Simulation summary

Pd1 Sn2 [Fm-3m, no. 225]; DFT (r2SCAN); total magnetic moment: 0.00 μB/formula unit
B20 MnSi; DFT (r2SCAN); total magnetic moment: 1.93 μB/formula unit
Nb1 O1 Sc1 [P4/nmm, no. 129]; DFT (r2SCAN); total magnetic moment: 0.00 μB/formula unit
Fe2SiO4 [Pnma]; rev-vdW-DF2 (remark: in its own antiferromagnetic order); total magnetic moment: 0.00 μB/formula unit
Al2 Si3 Sr2 [C2/m, no. 12]; DFT (r2SCAN); total magnetic moment: 0.00 μB/formula unit
O1 Rh2 S2 [P2/c, no. 13]; r²SCAN+rVV10; total magnetic moment: 0.00 μB/formula unit
Si4 Ta1 W1 [P4/mmm, no. 123]; DFT (r2SCAN); total magnetic moment: 0.00 μB/formula unit
Cu1 I3 Pb1 [P-3m1, no. 164]; r²SCAN+rVV10; total magnetic moment: 0.00 μB/formula unit
Nb2 O1 Te2 [I4/mmm, no. 139]; r²SCAN+rVV10; total magnetic moment: 0.00 μB/formula unit
Ba1 Sb2 Sn1 [P2_1/m, no. 11]; r²SCAN+rVV10; total magnetic moment: 0.00 μB/formula unit
SnSi2O6 [P-1]; r²SCAN+rVV10; total magnetic moment: 0.00 μB/formula unit
Na3 O4 Ta1 [P2/c, no. 13]; DFT (r2SCAN); total magnetic moment: 0.00 μB/formula unit